Simulation summary

## Ti8C5 [R-3m]
DFT (r2SCAN) results
highest phonon energy ħω_max: 87 meV

## 2H-MoSe2 [P63/mmc], electrons
PBEsol on HSE06 bands with spin–orbit coupling results
highest phonon energy ħω_max: 43 meV

## SnGaCa [No. 194]
PBEsol with spin–orbit coupling results
highest phonon energy ħω_max: 28 meV

## GaNi4Sc5 [No. 123]
DFT (r2SCAN) results
highest phonon energy ħω_max: 35 meV